Computed values

ZnMnO3 in R-3, (0001) surface, ending in Zn over 3 O, from the bulk band edges by HSE06 -> surface ionisation energy 7.24 eV
ThPuBr6 in R-3, #148 by r²SCAN+U -> net magnetization 0.75 Bohr magnetons per atom
Zr6Rh5Zn in Immm, #71 by r2SCAN -> average volume of zirconium atoms by Bader partitioning 14.0 Å^3, average volume of rhodium atoms by Bader partitioning 22.9 Å^3, average volume of zinc atoms by Bader partitioning 16.6 Å^3
CsLaTl2I6 in R3, #146 by WC -> lowest optical-branch frequency at the BZ center (negative for an imaginary mode) 24.88 1/cm
C15b MgLuNi4 by r2SCAN -> volume 13.6 A^3/atom
Ti2MoB2 in P4/mbm, #127 by r2SCAN -> volume-normalised absorption cross-section of a small spherical particle in water over 400–700 nm 12 μm²/μm³, volume-normalised absorption cross-section of a small spherical particle in water over 700–1350 nm 5.2 μm²/μm³
SrCu3O4 in Cmmm, #65 by r2SCAN -> net magnetization 0.12 Bohr magnetons per atom
LaIrGe3 in I4mm, #107 by HSE06 + spin-orbit coupling -> undoped electrical conductivity over relaxation time along the a axis at room temperature 280 ×10¹⁸ per Ω m s, undoped electrical conductivity over relaxation time along the a axis at 600 K 280 ×10¹⁸ per Ω m s, undoped electrical conductivity over relaxation time along the a axis at 900 K 280 ×10¹⁸ per Ω m s, relaxation-time-normalized electrical conductivity of the undoped crystal parallel to the c axis at room temperature 340 ×10¹⁸ per Ω m s, relaxation-time-normalized electrical conductivity of the undoped crystal parallel to the c axis at 600 K 340 ×10¹⁸ per Ω m s, relaxation-time-normalized electrical conductivity of the undoped crystal parallel to the c axis at 900 K 340 ×10¹⁸ per Ω m s
CaFe2O4-type strontium scandate by r2SCAN -> average electron effective mass 0.91 m_0
C14H18Cl2N2PdS2 in P21/c, #14 by r²SCAN+rVV10 -> V_zz at the N nucleus -3.26 ×10²¹ V/m², asymmetry parameter of the electric field gradient at N 0.90, magnitude of C_Q(N) 1.61 MHz, highest ν_NQR(N) 1.57 MHz, V_zz at the S nucleus -23.6 ×10²¹ V/m², asymmetry parameter of the electric field gradient at S 0.76
AgBiSnTe3 in P21/m, Te vacancy, site 2e at 0.73 0.25 0.98 by HSE06 (remark: further charges may be stable; By its imaginary polar vibration the perfect crystal would distort at 0 K, and these numbers are for the undistorted form) -> (+2/0) defect level above the top of the valence band 0.64 eV, (+2/0) defect level below the bottom of the conduction band 0.25 eV
GaCu3 in Pm-3m, #221 by PBEsol -> lowest optical-branch frequency at the BZ center (negative for an imaginary mode) 158.9 1/cm
CaGa2Al4 in Cmmm by r2SCAN -> ρλ along the worst axis 14.9 ×10⁻¹⁶ Ω m²
VMoTe4 in Cm, #8 by r²SCAN+rVV10 -> computed band gap with SOC 0.00 eV
Y2ZrS5 in Pnma, #62 by r2SCAN -> elastic constant C44 51.2 GPa, elastic constant C55 51.6 GPa, elastic constant C66 48.2 GPa
FrRb2Ag3P2 in R-3m by r²SCAN + spin-orbit coupling -> spin splitting ΔE_VB 0.00 meV, VB spin-splitting coefficient α 0.00 eV Å, conduction-band spin splitting Δ_c 0.00 meV, CB spin-splitting coefficient α 0.00 eV Å
Sc3Pt2Al in Immm, #71, biaxially strained by -3% in the (001) plane, cell otherwise fixed by r2SCAN -> average distance from each atom to its closest neighbor 2.677 angstrom, shortest Al–neighbor distance in the first coordination shell 2.741 angstrom, first-shell Al bond distance (max.) 3.099 angstrom
VAlB in Cmcm, #63 by r2SCAN -> volume 10.8 A^3/atom
IrNi5 in P-62m, #189, (0001) biaxial strain, ε = +0.75% by PBEsol -> DOS near E_F (about ±0.2 eV) 1.603 states/eV per atom, spin polarization P close to the Fermi level -56.04 %, maximum spin magnetic moment on a single atom 0.706 Bohr magnetons, strain energy 1.657 meV atom⁻¹, avg. in-plane stress (+ = tension) 3.202 GPa
Sr3SF3 in R-3 by r2SCAN -> V_zz at the Sr nucleus 2.42 ×10²¹ V/m², asymmetry parameter of the electric field gradient at Sr 0.46, magnitude of C_Q(Sr) 17.8 MHz, highest ν_NQR(Sr) 2.92 MHz, V_zz at the S nucleus 0.91 ×10²¹ V/m², asymmetry parameter of the electric field gradient at S 0.00
Mg2(BO3)F (210) in Pnma, #62, O2F-terminated, with O beneath by r2SCAN -> surface energy γ 0.83 J/m^2
LuScO2 in R-3m, #166 by r2SCAN -> Im ε_inter at ħω = 0.5 eV 25, Im ε_inter at ħω = 0.75 eV 14, Im ε_inter at ħω = 1 eV 11, Im ε_inter at ħω = 1.25 eV 9.8, Im ε_inter at ħω = 1.5 eV 11, Im ε_inter at ħω = 2 eV 7.9
PbY2I2 in R-3m by r²SCAN+rVV10 -> magnitude of C_Q(I) 52.2 MHz, highest ν_NQR(I) 15.7 MHz
Ni0.375Mg0.625TiO3 in R-3, random alloy by r²SCAN+U -> E_mix -1.1 meV atom⁻¹, Ω (regular solution model) -0.024 eV per shared site, density 4.33 g cm⁻³, excess volume relative to Vegard's law 0.0 %